crystal & space group & theory & remark & result \\
\hline
MgTe & P$\bar{3}$m1 & HSE06+D3(BJ) & - & unit cell volume (4 atoms) 122.6 Å³ \\
LiAlSi2O6 & C2/c & PBEsol & - & unit cell volume (Z = 4) 392.5 Å³ \\
LaIn$_3$ & Pm$\bar{3}$m & PBE & - & unit cell volume (Z = 1) 110.1 Å³; volume per atom 27.54 Å³ \\
ordered Cs$_{0.5}$Rb$_{0.5}$NaSe$_{0.5}$S$_{0.5}$ & C2 & HSE06 & - & unit cell volume 744.3 Å³; number of atoms in the cell 24 \\
AuZn2Ge2 & Ccc2 & PBE & - & unit cell volume (20 atoms) 372.8 Å³ \\
MnNi$_2$ & Fd$\bar{3}$m & HSE06 & not the ground state & unit cell volume 300.6 Å³; number of formula units Z 8 \\
TaNb3P4 & C2 & PBE & - & unit cell volume 255.3 Å³; number of formula units Z 2 \\
Sr$_3$Ag$_2$Zn$_2$Sb$_4$ & P$\bar{3}$m1 & MACE-MPA-0 (machine-learned potential) & - & unit cell volume (11 atoms) 312.1 Å³; volume per atom 28.37 Å³ \\